First-principles data

Ba2MnNbO6 [I4/mmm] by r²SCAN+U => absolute value of the nuclear quadrupole coupling constant of manganese 14.3 MHz, maximum manganese nuclear quadrupole resonance (NQR) frequency 4.30 MHz, niobium electric field gradient (Vzz) -9.73 ×10²¹ V/m², asymmetry parameter η of the Nb EFG tensor 0.00, absolute value of the nuclear quadrupole coupling constant of niobium 75.3 MHz, maximum niobium nuclear quadrupole resonance (NQR) frequency 12.5 MHz
LaMnPoO6 [C2/c] by r²SCAN+U => volume per atom 14 Å3/atom
15R-zinc sulphide [R3m] by GW (G0W0 from r²SCAN) => calculated minimum direct band gap 3.75 eV, spectral weight of the quasiparticle peak at the VBM 0.78, quasiparticle renormalization factor Z at the CBM 0.81, calculated band-gap energy (incl. SOC) 3.73 eV, calculated direct band gap with SOC 3.73 eV [observed: ZnS (phase not stated): band gap = 3.54 eV (bulk); ZnS (zincblende, F-43m): band gap = 3.8 eV (direct)]
rhombohedral Mg3Ni2Fe3GaO11 [R3m] by r²SCAN+U => formation energy -2.0 eV atom⁻¹
FrCeS2 [P63/mmc] by r²SCAN+rVV10 => me* (∥ ab) 0.79 m₀, c-axis electron effective mass 0.72 m₀
cubic lithium aluminum nitride [Ia-3] by r2SCAN => gravimetric heat capacity at constant volume (298 K) 1.29 J g⁻¹ K⁻¹
tetragonal Ba3IrO6 [P4/mnc] by r2SCAN => largest sphere-integrated spin magnetic moment 1.18 μ_B, energy of the lowest competing magnetic order relative to the lowest altermagnetic order -1.3 meV per magnetic atom
monoclinic CoPdP2O7 [C2] by r²SCAN+U shifted to the HSE06 gap => principal refractive index at 589 nm (30° from a) 1.73, RI at 589 nm (47° from the c axis) 2.06, nb(589 nm) 2.09
orthorhombic Sc2S2Se [Immm], +2% uniaxial strain along [001], other dimensions held by M06 => calculated energy band gap 3.0 eV
monoclinic Cs3TlO3 [C2/m] by HSE06 => calculated energy band gap 3.0 eV
tetragonal AcZn2PN4 [I-42m], +2.25% biaxial strain in the (100) plane by r2SCAN => minimum optical phonon frequency ω_min at the Γ point (imaginary modes negative) 138.6 1/cm, mean high-frequency relative permittivity 6.146, polarization-averaged long-wavelength refractive index 2.479
monoclinic La6SbSe5 [C2/m] by r²SCAN+rVV10 => imaginary part of the interband dielectric function at 3 eV 3.2, imaginary part of the interband dielectric function at 5 eV 6.7
triclinic Ba2(O2)F6 [P-1] by r²SCAN and HSE06 => strongest IR peak position 142 1/cm, maximum IR mode intensity 612 km/mol, total IR intensity 2264 km/mol, ωLO,max 358 1/cm
tetragonal SrNiAuGa2 [P4/nmm] by r2SCAN => average Bader volume per Sr atom 18.2 Å^3, average Bader volume per Ni atom 17.1 Å^3, average Bader volume per Au atom 28.0 Å^3, average Bader volume per Ga atom 17.3 Å^3
monoclinic La2ScAlO6 [P21/c], scandium-on-lanthanum antisite (Sc_La) by HSE06 => ε(+2/0) − Ev 0.75 eV, Ec − ε(+2/0) 5.16 eV, ε(0/-1) − Ev 5.34 eV, Ec − ε(0/-1) 0.57 eV
rhombohedral Ta2Mo3Ni [R-3m] by MACE-MPA-0 (machine-learned potential) => modulus of rigidity (Hill average) 71.09 GPa, VRH Young's modulus 194.4 GPa, elastic stiffness coefficient c11 386.2 GPa, elastic stiffness coefficient c12 236.2 GPa, elastic stiffness coefficient c13 163.5 GPa, elastic stiffness coefficient c33 322.9 GPa
tetragonal KTl2NpF8 [I-4m2] by r²SCAN shifted to the HSE06 gap => calculated absorption threshold measured from the band-gap energy 0.05 eV, E_onset (direct absorption, α = 10/μm) 2.95 eV, direct absorption coefficient at 589 nm 5.8 per μm, ideal solar cell efficiency for a 0.5 μm thick absorber with direct absorption only 20.7 %
MnAu8In2 [Immm] by r2SCAN => volume per atom 19 Å3/atom
Mg2Pd9Ag [P4/mmm] by r2SCAN => average Bader charge of Mg 1.62 e, average Bader charge of Pd -0.38 e, average Bader charge of Ag 0.17 e
rhombohedral YRhPd2Ga4 [R-3m] by r2SCAN => D(EF) 0.36 per eV per atom
orthorhombic WAu5Pd2 [Fmmm] by r²SCAN-L (remark: doubtful: it includes the strain energy of another functional's geometry) => formation energy 0.2 eV atom⁻¹
rhombohedral TbSbTe3 [R3m] by HSE06 (remark: 4f levels left out) => calculated minimum direct band gap 1.11 eV, calculated band-gap energy (incl. SOC) 0.61 eV
rhombohedral BaCaIn2I6 [R3] by r²SCAN+rVV10 => n(Ba 5p) per atom summed over filled states 6.0, occupied Ba 5p band centre relative to the VBM -13.22 eV, n(In 5s) per atom summed over filled states 2.0, occupied In 5s band centre relative to the VBM -2.77 eV, n(In 5p) per atom summed over filled states 1.0, n(I 5p) per atom summed over filled states 5.6
monoclinic chromium difluoride [P21/c] by PBE0 => formation energy -2.8 eV atom⁻¹ [observed: formation enthalpy = -2.688 eV/atom (298 K)]
R-3c Al2O3(0001) on P-3m1 HfS2(0001) by r²SCAN+rVV10 => ideal work of separation 0.420 J/m², shortest distance across the interface 2.64 Å, interfacial dipole shift 0.372 eV
MoSi2-type Au2Al [I4/mmm], -0.5% biaxial strain in the (001) plane by MACE-MPA-0 (machine-learned potential) => minimum optical phonon frequency ω_min at the Γ point (imaginary modes negative) 83.36 1/cm
MgSiO3 [Pbcn] by r2SCAN => formation energy -3.1 eV atom⁻¹ [observed: formation enthalpy = -3087.9 kJ/mol for Mg2Si2O6, or -3.2004 eV/atom (protoenstatite, 298 K)]
monoclinic Ce2Br5 [P21/m] by r²SCAN+U => average Bader charge of Ce 1.77 e, average Bader charge of Br -0.71 e
B3 beryllium telluride, neutral missing beryllium atom (V_Be), Be-rich by r2SCAN => ΔEf 2.5 eV
hexagonal La3CuSiSe7 [P63] by r²SCAN+rVV10 => vibrational Helmholtz free energy at 50 K 28 meV atom⁻¹, vibrational Helmholtz free energy at 100 K 23 meV atom⁻¹, vibrational Helmholtz free energy at 200 K 0.0 meV atom⁻¹, vibrational Helmholtz free energy at 298 K -33 meV atom⁻¹, vibrational Helmholtz free energy at 600 K -179 meV atom⁻¹, vibrational Helmholtz free energy at 1000 K -432 meV atom⁻¹
Rb3(SeO4)2 [C2] by r²SCAN shifted to the HSE06 gap => calculated absorption threshold measured from the band-gap energy 0.02 eV, E_onset (direct absorption, α = 10/μm) 2.13 eV, direct absorption coefficient at 589 nm 0.00 per μm, ideal solar cell efficiency for a 0.5 μm thick absorber with direct absorption only 17.4 %
10H-silicon carbide [P3m1] by r2SCAN => B/G 1.12, longitudinal sound velocity vL 12.4 km/s, speed of sound (transverse waves) 7.93 km/s, Debye sound velocity vD 8.71 km/s, Debye temperature 1191 K, theoretical minimum κL 3.3 W m-1 K-1 [observed: SiC (3C, F-43m): Debye temperature = 1200 K (quoted as acoustic-phonon Debye temperature, approximate); SiC (phase not stated): transverse speed of sound = 7.49 km/s; SiC (α, P63mc): longitudinal speed of sound = 12.06 km/s (ceramic, 1% voids, 3.177 g/cm3)]